formula & symmetry & method & result \\
\hline
YScAlN$_3$ & No. 8 & r2SCAN & unit cell volume (24 atoms) 282.6 Å³ \\
LaRuIrB2 & I-4m2 & PET-OMat-S (machine-learned potential) & unit cell volume (10 atoms) 159.0 Å³ \\
InGaN$_2$ & No. 160 & PBEsol+D3(BJ) & unit cell volume (hexagonal axes) 157.9 Å³; number of atoms in the cell 12; volume per atom 13.16 Å³ \\
Hf$_7$W$_6$O$_{30}$ & No. 143 & r2SCAN+rVV10 & unit cell volume (Z = 1) 581.8 Å³ \\
TaTcSi & P-62m & r2SCAN & unit cell volume 131.6 Å³; number of formula units Z 3 \\
KTlPb$_2$S$_3$ & No. 6 & r2SCAN+rVV10 & unit cell volume (14 atoms) 408.8 Å³ \\
In$_3$SbS$_6$ & No. 11 & r2SCAN+rVV10 & unit cell volume (Z = 2) 459.4 Å³ \\
Mg2Zn3STe4 & R3m & r2SCAN-L & unit cell volume (hexagonal axes) 843.5 Å³; number of formula units Z 3; volume per atom 28.12 Å³ \\
Ba$_4$ZnBi$_5$ & No. 12 & PET-MAD-S 1.6 (machine-learned potential) & unit cell volume (Z = 2) 759.3 Å³ \\
W$_2$MoV$_3$Si$_3$ & No. 107 & PBEsol & unit cell volume 245.6 Å³; number of formula units Z 2; volume per atom 13.64 Å³ \\
tetragonal PbTiO3 & P4mm & LDA & unit cell volume (5 atoms) 60.35 Å³ \\
ZrTa$_3$C$_4$ & No. 166 & PBE & unit cell volume (hexagonal axes) 279.1 Å³; number of atoms in the cell 24 \\